DFT results

[DFT (r2SCAN)] Ta3Fe on an a-HfSiO4 substrate (remark: a learned potential made the glass): work function of the parted electrode = 3.76 eV, unrelaxed work of separation = 2.36 J/m²
[r²SCAN+U] Mn4 O9 Ta2 (P-3c1): volume = 11.7 Å³/atom
[DFT (r2SCAN)] Zr2Ir3Sn2 (R3m): electrons per atom (filled shells, Sn 5p) = 2.8, band centre from the Fermi level (filled shells, Sn 5p) = -4.37 eV
[PET-OMAD-S (machine-learned potential)] YScCu2Ga2 (P-3m1), at 3 GPa (remark: without LO-TO splitting): top optical phonon = 247 cm-1